Calculated properties

Formula  Symmetry  Theory  Cell volume V (Z = 2) [Å³]  Volume per atom [Å³]
orthorhombic Sc5Mn2B7  Cmmm  DFT (PBE)  364.8  13.03